formula & space group & system & functional & result \\
\hline
MoZnTeO6 & No. 18 & - & r²SCAN+rVV10 & in-plane electron mass 1.2 m₀; electron effective mass for density of states calculations 3.3 m₀; effective DOS Nc (T = 300 K) 1.5e+20 cm⁻³; energy separation to the next conduction band 0.00 eV; mh 4.3 m₀; in-plane effective mass of holes 5.7 m₀ \\
BaBi2O6 & P-31m & Bi vacancy & r²SCAN with HSE06 band edges & ε(+3/+2) − Ev 0.99 eV; Ec − ε(+3/+2) 1.83 eV; ε(+2/+1) − Ev 1.60 eV; Ec − ε(+2/+1) 1.22 eV; ε(+1/0) − Ev 1.94 eV; Ec − ε(+1/0) 0.88 eV \\